Computed values

Cu<sub>3</sub>Pd<sub>4</sub>V (No. 51), Mo replacing vanadium, 1 in 4
functional: DFT-PBEsol
remark: doubtful
total spin moment m<sub>s</sub> of the cell: 0.384 μ_B

K2Li2SSe (P4mm), As substituting for S, 1 in 4
functional: DFT (LDA)
total spin moment m<sub>s</sub> of the cell: 1 μ_B
largest local magnetic moment (spin contribution): 0.243 μ_B

NaO<sub>4</sub>U (No. 166), neutral O vacancy defect (4-fold site), 24-atom cell
functional: DFT-r2SCAN
total spin moment m<sub>s</sub> of the cell: 2 μ_B
largest local magnetic moment (spin contribution): 0.367 μ_B

La<sub>2</sub>O<sub>6</sub>VZn (No. 148), neutral vanadium-on-La antisite defect, 30-atom cell
functional: M05-2X
total spin moment m<sub>s</sub> of the cell: 5 μ_B
largest local magnetic moment (spin contribution): 1.874 μ_B

cubic monocalcium silicate perovskite, Ir replacing Si, 1 in 7
functional: r2SCAN+rVV10
total spin moment m<sub>s</sub> of the cell: 1 μ_B
largest local magnetic moment (spin contribution): 0.481 μ_B

CuInS<sub>5</sub>Zn<sub>3</sub> (No. 1), Si replacing In (site 1 of 2), 1 in 4
functional: DFT-PBEsol
remark: doubtful: the moment doesn't fit the electron count, so bands are partly filled on this k-mesh
total spin moment m<sub>s</sub> of the cell: 0.750 μ_B
largest local magnetic moment (spin contribution): 0.150 μ_B

CCuNS (No. 186), Rh replacing Cu, 25% Rh
functional: TM
remark: doubtful
total spin moment m<sub>s</sub> of the cell: 0.406 μ_B
largest local magnetic moment (spin contribution): 0.302 μ_B

CrF<sub>6</sub>Ni (No. 148), Cl replacing F, 1 in 24
functional: r2SCAN+rVV10
total spin moment m<sub>s</sub> of the cell: 0.000 μ_B
largest local magnetic moment (spin contribution): 1.853 μ_B

CoTeBr (Cm), Cl substituting for Te, 1 in 12
functional: r2SCAN+rVV10
total spin moment m<sub>s</sub> of the cell: 7 μ_B
largest local magnetic moment (spin contribution): 2.283 μ_B

Al<sub>5</sub>InP<sub>3</sub>Sb<sub>3</sub> (No. 156), Cd replacing In, 1 in 4
functional: TPSSh
remark: doubtful
total spin moment m<sub>s</sub> of the cell: 0.000 μ_B
largest local magnetic moment (spin contribution): 0.000 μ_B

baria (No. 136), La replacing Ba, 1 in 16
functional: DFT-HSE06
remark: doubtful
total spin moment m<sub>s</sub> of the cell: 0.250 μ_B
largest local magnetic moment (spin contribution): 0.005 μ_B

NaO<sub>2</sub>Rb<sub>5</sub>Te (No. 123), neutral Rb vacancy defect (14-fold site), 36-atom cell
functional: N12
total spin moment m<sub>s</sub> of the cell: 1 μ_B
largest local magnetic moment (spin contribution): 0.161 μ_B

pentavanadium octasulfide (No. 12), Mo replacing vanadium (site 2 of 3), 1 in 10
functional: DFT-r2SCAN
remark: doubtful: the cells may be in different spin or electronic states, so their differences needn't come from the stated change
total spin moment m<sub>s</sub> of the cell: 13 μ_B

NaO2Br (P2_1/c), V_Br⁰ center, 32 atoms per supercell
functional: DFT-r2SCAN
remark: doubtful
total spin moment m<sub>s</sub> of the cell: 0.500 μ_B
largest local magnetic moment (spin contribution): 0.202 μ_B

Co<sub>8</sub>Rh (No. 139), neutral Rh-on-Co antisite defect (next to 11 Co and 1 Rh), 27-atom cell
functional: DFT-r2SCAN
remark: doubtful
total spin moment m<sub>s</sub> of the cell: 46.45 μ_B